PET-OMAD-S (machine-learned potential) predicts that orthorhombic Ga$_2$InP$_2$Sb (space group #44) ([010] axis strained uniaxially by -0.75%) (remark: without LO-TO splitting) has a highest zone-center phonon of 330 cm⁻¹. r2SCAN+rVV10 predicts that a (11-20)-oriented surface of rhombohedral Cd$_5$Te$_4$S (space group #160) (outermost layer Cd$_5$Te$_4$S, subsurface Cd$_5$Te$_4$S, from the bulk band edges) has a surface ionization energy of 5.44 eV. PBEsol+DMFT at 600 K with a fixed double counting, paramagnetic predicts that monoclinic Pd$_{16}$Ni$_2$B$_3$ (space group #12) (double counting: fixed, bands: pbesol, kelvin: 600) has a paramagnet's gap by DMFT of 0.0 eV, a paramagnet's largest lasting local moment along one axis by DMFT of 0.72 μB and a largest instantaneous local moment along one axis by DMFT of 1.08 μB. r2SCAN+rVV10 predicts that tetragonal NH$_4$BC$_4$N$_4$ (space group #88) has a nearest neighbours (H–N) of 1.03 Å, a nearest neighbours (C–N) of 1.15 Å and a nearest neighbours (C–B) of 1.58 Å.